{"formula": "Mg₃ZnZr₄Bi₄", "sg": "I4mm", "xc": "r2SCAN meta-GGA", "unit cell volume [Å³]": 579.3, "number of formula units Z": 2, "volume per atom [Å³]": 24.14}
{"formula": "ScCoH₃", "sg": "Cmcm", "xc": "r2SCAN meta-GGA", "volume of the conventional unit cell [Å³]": 153.5, "number of formula units Z": 4}
{"formula": "CaSb2", "sg": "Cmcm", "xc": "DFT (PBEsol)", "unit-cell volume (Z = 4) [Å³]": 325.1, "volume per atom [Å³]": 27.09}
{"formula": "ordered Ge₀.₂₅Si₀.₇₅", "sg": "P4̄m2", "xc": "r2SCAN meta-GGA", "unit cell volume (4 atoms) [Å³]": 82.73}
{"formula": "MoPdGe", "sg": "P6̄2m", "xc": "PET-OMat-S (machine-learned potential)", "cell volume V [Å³]": 139.0, "number of formula units Z": 3, "volume per atom [Å³]": 15.45}
{"formula": "Sr₇Mg", "sg": "P6̄m2", "xc": "DFT (PBE)", "unit cell volume [Å³]": 403.1, "number of formula units Z": 1}
{"formula": "CoNi6Pb", "sg": "P4/nmm", "xc": "r2SCAN meta-GGA", "unit cell volume [Å³]": 210.9, "number of atoms in the cell": 16}
{"formula": "TaGe", "sg": "F4̄3m", "xc": "PET-OMat-S (machine-learned potential)", "conventional cell volume (8 atoms) [Å³]": 199.5, "volume per atom [Å³]": 24.94}